Computed values

Q: What does r2SCAN meta-GGA give for K2NpHfS4 (No. 10)?
A: The magnetic moment is 0.00 μB per atom.

Q: What does r2SCAN meta-GGA give for the (1 5 1) surface of V2B3 (No. 63)?
A: The WF is 4.25 eV.

Q: What does r²SCAN+rVV10 give for Sr3Ni2Cu2Sb4 (No. 164)?
A: The absolute value of the nuclear quadrupole coupling constant of copper is 44.1 MHz and the max. NQR freq. (Cu) is 22.0 MHz.

Q: What does r2SCAN meta-GGA give for BaPdZn (P-6m2)?
A: The bulk elastic modulus is 48 GPa.

Q: What does r2SCAN meta-GGA give for a chemically disordered alloy of Mn0.25Co0.75Pt3 (No. 221)?
A: The average Mn–Pt bond length is 2.76 angstrom and the average Co–Pt bond length is 2.74 angstrom.

Task: estimate the r2SCAN meta-GGA result for a neutral O interstitial in Hf6GeAs2 (P31m) (27-atom cell).
Answer: maximum atomic displacement in the host lattice 0.241 angstrom

Task: estimate the r²SCAN with spin–orbit coupling result for hole transport in Ca3AlAs3 (No. 62) (remark: The undoped crystal's own electrons and holes change the coefficient by 10 μV/K or more up to 10¹⁸ per cm³ at 900 K, and the second set's often at heavier doping and lower temperature too. Those values hang on the gap, and on giving electrons and holes the same relaxation time. r2SCAN usually makes a gap too narrow. HSE06 gives these bands a gap of 1.26 eV).
Answer: S at carrier concentration 1e+18 cm⁻³ and T = 900 K 561 uV/K, S at carrier concentration 1e+19 cm⁻³ and T = 900 K 440 uV/K, S at carrier concentration 1e+20 cm⁻³ and T = 900 K 253 uV/K and S at carrier concentration 1e+21 cm⁻³ and T = 900 K 113 uV/K

Q: What does r2SCAN meta-GGA give for an atomically thin sheet of germanium monotelluride?
A: The E_vac − E_CBM is 3.82 eV.